{"formula": "V6RuGa", "sg": "Pm-3", "xc": "r2SCAN meta-GGA", "volume of the conventional unit cell (Z = 1) [Å³]": 106.6}